| Compound | Space group | Method | Result |
|---|---|---|---|
| Ti₅CSb₃ | #193 | r2SCAN | unit cell volume (18 atoms) 302.9 Å³ |
| Ta3VCrN5 | R3m | HISS | unit cell volume (hexagonal axes, Z = 3) 302.5 Å³ |
| L11 NiCu | - | PBEsol | unit cell volume (hexagonal axes) 64.43 Å³; number of formula units Z 3 |
| NiPd | P-3m1 | SevenNet-l3i5 (machine-learned potential) | unit cell volume (Z = 2) 54.40 Å³; volume per atom 13.60 Å³ |
| Ba2LaTaO6 | C2/m | HSE06 | unit cell volume (Z = 2) 321.8 Å³; volume per atom 16.09 Å³ |
| Co2Au2Se5 | C2/m | r2SCAN+rVV10 | unit cell volume 831.2 Å³; number of formula units Z 4; volume per atom 23.09 Å³ |
| LaAuSn | #186 | r2SCAN | unit cell volume (6 atoms) 175.0 Å³ |
| 2H-WSe2 | P63/mmc | PBE+D3(BJ) | unit cell volume 118.8 Å³; number of atoms in the cell 6 |
| Ba2Ni2Ga | R-3m | r2SCAN+rVV10 | unit cell volume (hexagonal axes) 423.2 Å³; number of atoms in the cell 15; volume per atom 28.21 Å³ |
| CoPtNi₆ | #187 | LDA | unit cell volume (Z = 1) 86.28 Å³ |
| Ge₅S₂Se₂Te | #160 | PET-OMat-S (machine-learned potential) | unit cell volume (hexagonal axes, 30 atoms) 710.1 Å³ |
| YU₃Bi₄ | #221 | HSE06 | unit cell volume (8 atoms) 270.8 Å³; volume per atom 33.85 Å³ |
| Pr₃Au₅In | #31 | r2SCAN | unit cell volume (Z = 4) 855.7 Å³ |
| BaSrHf2O6 | Fm-3m | r2SCAN | unit cell volume 565.8 Å³; number of formula units Z 4 |
| Ta₃NbP₄ | #5 | PET-OMAD-S (machine-learned potential) | unit cell volume 247.6 Å³; number of atoms in the cell 16 |
| PbCdSTe | #8 | r2SCAN | unit cell volume (Z = 4) 437.9 Å³ |
| MnGeBO5 | P-1 | r2SCAN+U | unit cell volume 297.6 Å³; number of formula units Z 4; volume per atom 9.300 Å³ |
| CoNi₂OsRhIr₂Pt₃ | #99 | PBEsol | unit cell volume 132.5 Å³; number of formula units Z 1 |
| AlScFe₂O₆ | #146 | PBEsol | unit cell volume (hexagonal axes, Z = 3) 297.1 Å³ |
| Mn4Co8SnPb3 | Pm-3m | PBEsol | unit cell volume (Z = 1) 213.9 Å³ |
| TaNbP2 | Imm2 | PBE | unit cell volume (8 atoms) 127.6 Å³; volume per atom 15.95 Å³ |
| K2Hg3Sn2S8 | Aea2 | HSE06+D3 | unit cell volume (60 atoms) 1569 Å³; volume per atom 26.15 Å³ |
| antifluorite K₂O | - | r2SCAN | unit cell volume (Z = 4) 257.8 Å³ |
| TiSe | Pnma | PET-OMAD-S (machine-learned potential) | unit cell volume 134.6 Å³; number of formula units Z 4 |